Calculated properties

monoclinic ordered Cs$_{0.2}$Rb$_{0.8}$F [C2/m], (100) slab, thickness t = 5.8 Å | HSE06 | calculated band gap: 5.00 eV
monoclinic CsTlNbCl$_6$ (cesium thallium niobium chloride) [C2/c] | HSE06 | calculated band gap: 1.56 eV
Mn3B [I-42m] | HSE06 | calculated band gap: 0.00 eV
rhombohedral BiHgAsSe [R3m] | rMGGAC | calculated band gap: 0.41 eV
V2ReS6 [Cm], +0.75% uniaxial strain along [010] | rVV10 | calculated band gap: 0.00 eV
orthorhombic NbCs$_5$S$_4$Br$_2$ [Amm2] | HSE06 | calculated band gap: 3.61 eV
tetragonal Li$_2$BaTiO$_4$ (lithium barium titanium oxide) [I$\bar{4}$2m], -0.75% uniaxial deformation along [001] | GLLB-SC | calculated band gap: 7.17 eV
weberite-type TaLa$_3$O$_7$ | r2SCAN | calculated band gap: 4.16 eV [experiment: band gap 4.6 eV (orthorhombic weberite)]
Ba2CaAl2Sb4 [C2/m] | HSE06 | calculated band gap: 0.34 eV
MgPtCu4 [F-43m] | HSEsol+SOC | calculated band gap: 0.00 eV
orthorhombic Ti$_3$Sn$_2$O$_{10}$ (titanium tin oxide) [Cmm2] | GW (G0W0 from r²SCAN) | calculated band gap: 3.57 eV
orthorhombic Na$_5$MnS$_4$ (sodium manganese sulfide) [Pmmn] | r2SCAN | calculated band gap: 0.39 eV
hexagonal YNi$_2$Al$_3$ intermetallic [P6/mmm] | r2SCAN | calculated band gap: 0.00 eV
tetragonal Cu$_2$AuGaTe$_4$ (copper gold gallium telluride) [I$\bar{4}$2m] | HSE06 | calculated band gap: 0.00 eV
monoclinic Rh$_{31}$Mg$_{32}$Si$_{32}$P [Cm] | r2SCAN | calculated band gap: 0.00 eV
ZrNbMn2Ge2 [P4mm] | PBEsol+DMFT | calculated band gap: 0.00 eV
orthorhombic HfSnS$_3$ (hafnium tin sulfide) [Pnma] | HSE06 | calculated band gap: 1.67 eV
Zr$_3$As$_2$ (zirconium arsenide), (001) thin film, thickness ~10 Å, Hf replacing the outermost Zr atoms | HSE06 | calculated band gap: 0.00 eV
rhombohedral Cu$_3$ScTe$_3$ (copper scandium telluride) [R$\bar{3}$] | HSE06 | calculated band gap: 1.09 eV
orthorhombic Rb$_3$InI$_4$ (rubidium indium iodide) [Cmmm] | HSE06 | calculated band gap: 3.68 eV
orthorhombic zinc hypophosphite [Pmma] | GW (G0W0 from r²SCAN) | calculated band gap: 7.39 eV
hexagonal SnZnSe$_2$ (tin zinc selenide) [P6$_3$mc] | GW (G0W0 from HSE06) | calculated band gap: 0.97 eV
tetragonal UNaCs$_2$OF$_5$ [I4mm] | HSE06 | calculated band gap: 3.65 eV
monoclinic Ag$_3$GaI$_6$ (silver gallium iodide) [C2] | HSE06 | calculated band gap: 2.53 eV
trigonal PtSnS$_2$Se$_2$ [P$\bar{3}$m1], -1% equibiaxial strain in (0001) | HISS | calculated band gap: 1.17 eV
orthorhombic Sr$_2$MnAs$_2$ (strontium manganese arsenide) [Ibam] | HSE06 | calculated band gap: 1.77 eV
orthorhombic Mn$_3$B$_4$ (manganese boride) [Immm], (100) slab, thickness t = 4.4 Å | r2SCAN | calculated band gap: 0.00 eV [experiment: bulk Mn3B4 (Immm): band gap 0 eV (metallic, no gap)]
tetragonal Ca$_4$YSe$_5$ (calcium yttrium selenide) [I4/m], (100) slab, thickness t = 9.2 Å | r2SCAN | calculated band gap: 0.00 eV
triclinic C$_{14}$H$_{22}$Cu$_3$O$_{16}$S$_2$ [P$\bar{1}$] | HSE06 | calculated band gap: 3.75 eV
monoclinic RbMgC$_2$O$_6$ [C2/c] | HSE06 | calculated band gap: 0.19 eV
orthorhombic LuNiSn intermetallic [Pnma] | r2SCAN | calculated band gap: 0.00 eV
tetragonal Fe$_2$IrZn intermetallic [P4/mmm] | r2SCAN | calculated band gap: 0.00 eV